Calculated properties

r²SCAN+rVV10 predicts that Ti₀.₅₁Nb₀.₃₂Ta₀.₁₇O₂.₂₄ glass (remark: a learned potential made the glass) has a harmonic lattice specific heat CV at 100 K of 0.191 kJ/(kg K), a harmonic lattice specific heat CV at 150 K of 0.297 kJ/(kg K), a harmonic lattice specific heat CV at 200 K of 0.381 kJ/(kg K), a harmonic lattice specific heat CV at 250 K of 0.444 kJ/(kg K), a harmonic lattice specific heat CV at 300 K of 0.491 kJ/(kg K) and a harmonic lattice specific heat CV at 400 K of 0.552 kJ/(kg K). r²SCAN+rVV10 predicts that Al₀.₈₂Y₀.₁₈Ox glass (remark: a learned potential made the glass) has a harmonic lattice specific heat CV at 100 K of 0.211 kJ/(kg K), a harmonic lattice specific heat CV at 150 K of 0.358 kJ/(kg K), a harmonic lattice specific heat CV at 200 K of 0.486 kJ/(kg K), a harmonic lattice specific heat CV at 250 K of 0.590 kJ/(kg K), a harmonic lattice specific heat CV at 300 K of 0.671 kJ/(kg K) and a harmonic lattice specific heat CV at 400 K of 0.782 kJ/(kg K). r²SCAN+rVV10 gives La₀.₅₅Al₀.₄Ta₀.₀₅O₁.₅₅ glass (remark: a learned potential made the glass) a harmonic lattice specific heat CV at 100 K of 0.181 kJ/(kg K), a harmonic lattice specific heat CV at 150 K of 0.261 kJ/(kg K), a harmonic lattice specific heat CV at 200 K of 0.322 kJ/(kg K), a harmonic lattice specific heat CV at 250 K of 0.367 kJ/(kg K), a harmonic lattice specific heat CV at 300 K of 0.400 kJ/(kg K) and a harmonic lattice specific heat CV at 400 K of 0.443 kJ/(kg K). r²SCAN+rVV10 gives Si₀.₆₃B₀.₂₅Zn₀.₁₂O₁.₇₅ glass (remark: a learned potential made the glass; the cells have voids) a harmonic lattice specific heat CV at 100 K of 0.279 kJ/(kg K), a harmonic lattice specific heat CV at 150 K of 0.416 kJ/(kg K), a harmonic lattice specific heat CV at 200 K of 0.532 kJ/(kg K), a harmonic lattice specific heat CV at 250 K of 0.632 kJ/(kg K), a harmonic lattice specific heat CV at 300 K of 0.716 kJ/(kg K) and a harmonic lattice specific heat CV at 400 K of 0.848 kJ/(kg K). r2SCAN meta-GGA gives Fe₀.₇₁Ta₀.₁₇B₀.₁₂ glass (remark: a learned potential made the glass) a harmonic lattice specific heat CV at 100 K of 0.181 kJ/(kg K), a harmonic lattice specific heat CV at 150 K of 0.244 kJ/(kg K), a harmonic lattice specific heat CV at 200 K of 0.279 kJ/(kg K), a harmonic lattice specific heat CV at 250 K of 0.300 kJ/(kg K), a harmonic lattice specific heat CV at 300 K of 0.313 kJ/(kg K) and a harmonic lattice specific heat CV at 400 K of 0.328 kJ/(kg K). r²SCAN+rVV10 predicts that Zr₀.₅₄Hf₀.₂₇Al₀.₁₉O₁.₉₁ glass (remark: a learned potential made the glass) has a harmonic lattice specific heat CV at 500 K of 0.480 kJ/(kg K) and a harmonic lattice specific heat CV at 600 K of 0.498 kJ/(kg K). r²SCAN+rVV10 predicts that La₀.₇₆Sc₀.₂₄Ox glass (remark: a learned potential made the glass) has a harmonic lattice specific heat CV at 500 K of 0.416 kJ/(kg K) and a harmonic lattice specific heat CV at 600 K of 0.424 kJ/(kg K). r²SCAN+rVV10 gives amorphous Sn76Mg24 oxide (remark: a learned potential made the glass) a harmonic lattice specific heat CV at 500 K of 0.494 kJ/(kg K) and a harmonic lattice specific heat CV at 600 K of 0.510 kJ/(kg K). r²SCAN+rVV10 predicts that Si₀.₆₅La₀.₃₅O₁.₈₂ glass (remark: a learned potential made the glass) has a harmonic lattice specific heat CV at 500 K of 0.609 kJ/(kg K) and a harmonic lattice specific heat CV at 600 K of 0.640 kJ/(kg K). r²SCAN+rVV10 gives Si₀.₅₆B₀.₄₄O₁.₇₈ glass (remark: a learned potential made the glass; the cells have voids) a harmonic lattice specific heat CV at 500 K of 1.06 kJ/(kg K) and a harmonic lattice specific heat CV at 600 K of 1.14 kJ/(kg K). r²SCAN+rVV10 gives Se₀.₈₇Sn₀.₁₃ glass (remark: a learned potential made the glass) a harmonic lattice specific heat CV at 500 K of 0.292 kJ/(kg K) and a harmonic lattice specific heat CV at 600 K of 0.293 kJ/(kg K). r2SCAN meta-GGA gives Co₀.₇₁B₀.₂₄Mo₀.₀₅ glass (remark: a learned potential made the glass) a harmonic lattice specific heat CV at 100 K of 0.214 kJ/(kg K), a harmonic lattice specific heat CV at 150 K of 0.307 kJ/(kg K), a harmonic lattice specific heat CV at 200 K of 0.366 kJ/(kg K), a harmonic lattice specific heat CV at 250 K of 0.403 kJ/(kg K), a harmonic lattice specific heat CV at 300 K of 0.429 kJ/(kg K) and a harmonic lattice specific heat CV at 400 K of 0.459 kJ/(kg K). r²SCAN+rVV10 predicts that amorphous Sb20Se60Te20 (remark: a learned potential made the glass) has a harmonic lattice specific heat CV at 100 K of 0.201 kJ/(kg K), a harmonic lattice specific heat CV at 150 K of 0.228 kJ/(kg K), a harmonic lattice specific heat CV at 200 K of 0.239 kJ/(kg K), a harmonic lattice specific heat CV at 250 K of 0.245 kJ/(kg K), a harmonic lattice specific heat CV at 300 K of 0.248 kJ/(kg K) and a harmonic lattice specific heat CV at 400 K of 0.252 kJ/(kg K). r²SCAN+rVV10 predicts that amorphous Ga8Se62S30 (remark: a learned potential made the glass) has a harmonic lattice specific heat CV at 100 K of 0.253 kJ/(kg K), a harmonic lattice specific heat CV at 150 K of 0.306 kJ/(kg K), a harmonic lattice specific heat CV at 200 K of 0.335 kJ/(kg K), a harmonic lattice specific heat CV at 250 K of 0.351 kJ/(kg K), a harmonic lattice specific heat CV at 300 K of 0.362 kJ/(kg K) and a harmonic lattice specific heat CV at 400 K of 0.373 kJ/(kg K). r2SCAN meta-GGA gives Ni₀.₅₇Fe₀.₃₃B₀.₁ glass (remark: a learned potential made the glass) a harmonic lattice specific heat CV at 500 K of 0.452 kJ/(kg K) and a harmonic lattice specific heat CV at 600 K of 0.458 kJ/(kg K). r²SCAN+rVV10 predicts that amorphous Si63Al16B14Zr7 oxide (remark: a learned potential made the glass) has a harmonic lattice specific heat CV at 500 K of 0.935 kJ/(kg K) and a harmonic lattice specific heat CV at 600 K of 0.996 kJ/(kg K). r²SCAN+rVV10 gives hafnium aluminum lanthanum oxynitride glass (Al/(Hf+Al+La) = 0.25, La/(Hf+Al+La) = 0.25, N/(N+O) = 0.11) (remark: a learned potential made the glass) a harmonic lattice specific heat CV at 500 K of 0.376 kJ/(kg K) and a harmonic lattice specific heat CV at 600 K of 0.389 kJ/(kg K). r²SCAN+rVV10 gives Al₀.₄₈Si₀.₃₆P₀.₁₆O₁.₈₄ glass (remark: a learned potential made the glass) a harmonic lattice specific heat CV at 100 K of 0.260 kJ/(kg K), a harmonic lattice specific heat CV at 150 K of 0.416 kJ/(kg K), a harmonic lattice specific heat CV at 200 K of 0.549 kJ/(kg K), a harmonic lattice specific heat CV at 250 K of 0.661 kJ/(kg K), a harmonic lattice specific heat CV at 300 K of 0.753 kJ/(kg K) and a harmonic lattice specific heat CV at 400 K of 0.890 kJ/(kg K). r²SCAN+rVV10 gives Si₀.₃₇Al₀.₃₃La₀.₃O₁.₆₉ glass (remark: a learned potential made the glass) a harmonic lattice specific heat CV at 100 K of 0.207 kJ/(kg K), a harmonic lattice specific heat CV at 150 K of 0.310 kJ/(kg K), a harmonic lattice specific heat CV at 200 K of 0.393 kJ/(kg K), a harmonic lattice specific heat CV at 250 K of 0.459 kJ/(kg K), a harmonic lattice specific heat CV at 300 K of 0.513 kJ/(kg K) and a harmonic lattice specific heat CV at 400 K of 0.589 kJ/(kg K). r2SCAN meta-GGA gives Co₀.₇₃Zr₀.₂Cr₀.₀₇ glass (remark: a learned potential made the glass) a harmonic lattice specific heat CV at 500 K of 0.375 kJ/(kg K) and a harmonic lattice specific heat CV at 600 K of 0.377 kJ/(kg K). r2SCAN meta-GGA predicts that amorphous Fe65P18Zr12Co5 (remark: a learned potential made the glass) has a harmonic lattice specific heat CV at 500 K of 0.430 kJ/(kg K) and a harmonic lattice specific heat CV at 600 K of 0.434 kJ/(kg K). r2SCAN meta-GGA predicts that amorphous Fe74B26 (remark: a learned potential made the glass) has a harmonic lattice specific heat CV at 100 K of 0.226 kJ/(kg K), a harmonic lattice specific heat CV at 150 K of 0.331 kJ/(kg K), a harmonic lattice specific heat CV at 200 K of 0.398 kJ/(kg K), a harmonic lattice specific heat CV at 250 K of 0.441 kJ/(kg K), a harmonic lattice specific heat CV at 300 K of 0.471 kJ/(kg K) and a harmonic lattice specific heat CV at 400 K of 0.506 kJ/(kg K). r²SCAN+rVV10 predicts that S₀.₆₄Ge₀.₂₉Te₀.₀₇ glass (remark: a learned potential made the glass) has a harmonic lattice specific heat CV at 500 K of 0.472 kJ/(kg K) and a harmonic lattice specific heat CV at 600 K of 0.478 kJ/(kg K). r²SCAN+rVV10 gives Hf₀.₅₃Al₀.₁₉Nb₀.₁₇Zr₀.₁₁O₁.₉₉ glass (remark: a learned potential made the glass) a harmonic lattice specific heat CV at 500 K of 0.416 kJ/(kg K) and a harmonic lattice specific heat CV at 600 K of 0.432 kJ/(kg K). r²SCAN+rVV10 predicts that carbon-hydrogen glass (78 at.% C and 22 at.% H, 1.854 g/cm3) (remark: a learned potential made the glass) has a harmonic lattice specific heat CV at 100 K of 0.184 kJ/(kg K), a harmonic lattice specific heat CV at 150 K of 0.343 kJ/(kg K), a harmonic lattice specific heat CV at 200 K of 0.518 kJ/(kg K), a harmonic lattice specific heat CV at 250 K of 0.697 kJ/(kg K), a harmonic lattice specific heat CV at 300 K of 0.873 kJ/(kg K) and a harmonic lattice specific heat CV at 400 K of 1.19 kJ/(kg K). r²SCAN+rVV10 gives amorphous Zr50Ti30La20 oxide (remark: a learned potential made the glass) a harmonic lattice specific heat CV at 500 K of 0.549 kJ/(kg K) and a harmonic lattice specific heat CV at 600 K of 0.567 kJ/(kg K). r2SCAN meta-GGA gives amorphous Fe68B27Ga5 (remark: a learned potential made the glass) a harmonic lattice specific heat CV at 100 K of 0.223 kJ/(kg K), a harmonic lattice specific heat CV at 150 K of 0.327 kJ/(kg K), a harmonic lattice specific heat CV at 200 K of 0.394 kJ/(kg K), a harmonic lattice specific heat CV at 250 K of 0.438 kJ/(kg K), a harmonic lattice specific heat CV at 300 K of 0.468 kJ/(kg K) and a harmonic lattice specific heat CV at 400 K of 0.503 kJ/(kg K). r²SCAN+rVV10 gives Zn₀.₄₂Ge₀.₂₅In₀.₁₇Al₀.₁₆O₁.₄₂ glass (remark: a learned potential made the glass) a harmonic lattice specific heat CV at 100 K of 0.214 kJ/(kg K), a harmonic lattice specific heat CV at 150 K of 0.311 kJ/(kg K), a harmonic lattice specific heat CV at 200 K of 0.386 kJ/(kg K), a harmonic lattice specific heat CV at 250 K of 0.444 kJ/(kg K), a harmonic lattice specific heat CV at 300 K of 0.488 kJ/(kg K) and a harmonic lattice specific heat CV at 400 K of 0.545 kJ/(kg K). r²SCAN+rVV10 gives silicon-nitrogen-hydrogen glass (44.3 at.% Si, 49.5 at.% N and 6.2 at.% H, 2.8 g/cm3) (remark: a learned potential made the glass) a harmonic lattice specific heat CV at 500 K of 0.987 kJ/(kg K) and a harmonic lattice specific heat CV at 600 K of 1.06 kJ/(kg K). r²SCAN+rVV10 gives amorphous Al49Si28Hf23 oxide (remark: a learned potential made the glass) a harmonic lattice specific heat CV at 500 K of 0.631 kJ/(kg K) and a harmonic lattice specific heat CV at 600 K of 0.664 kJ/(kg K). r²SCAN+rVV10 predicts that amorphous In74Si26 oxide (remark: a learned potential made the glass) has a harmonic lattice specific heat CV at 100 K of 0.178 kJ/(kg K), a harmonic lattice specific heat CV at 150 K of 0.259 kJ/(kg K), a harmonic lattice specific heat CV at 200 K of 0.322 kJ/(kg K), a harmonic lattice specific heat CV at 250 K of 0.370 kJ/(kg K), a harmonic lattice specific heat CV at 300 K of 0.407 kJ/(kg K) and a harmonic lattice specific heat CV at 400 K of 0.455 kJ/(kg K). r²SCAN+rVV10 predicts that InGaZnOx glass (In:Ga:Zn = 76:18:6) (remark: a learned potential made the glass) has a harmonic lattice specific heat CV at 500 K of 0.440 kJ/(kg K) and a harmonic lattice specific heat CV at 600 K of 0.452 kJ/(kg K).